Simulation summary

crystal  symmetry  functional  ħω_p (intraband, unscreened) [eV]  unscreened plasma energy (minimum over polarisation directions) [eV]  lowest bulk plasmon energy [eV]  Q_LSP (−ε′/ε″) at 633 nm  solar absorptance αs (opaque) [%]  daylight transmission at 10 nm thickness [%]
LaYInGa  P4mm  r2SCAN  3.64  3.10  11.04  0.15  39  19